Simulation summary

Formula  Space group  Theory  Result
zinc-blende SiGe  -  r²SCAN  cell volume V 171.6 Å³; number of formula units Z 4
Si3As4  P-43m  BLYP  volume of the conventional unit cell (Z = 1) 170.3 Å³
InGa2AlP2As2  Cm  r²SCAN  cell volume V 365.3 Å³; number of formula units Z 2
LiTl2TaTe4  I-42m  r²SCAN+rVV10  unit-cell volume 517.4 Å³; number of formula units Z 2
AgCo2Ni  P4mm  PBE  volume of the unit cell 50.54 Å³; number of atoms in the cell 4; volume per atom 12.63 Å³
Heusler Ni2VSn  Fm-3m  revPBE  cell volume V (16 atoms) 227.0 Å³
Mg5PdIn  P4/mmm  GAM  volume of the conventional unit cell 153.3 Å³; number of atoms in the cell 7
strontium orthoplumbate (Sr2PbO4)  I4/mmm  PBEsol  unit cell volume 226.1 Å³; number of atoms in the cell 14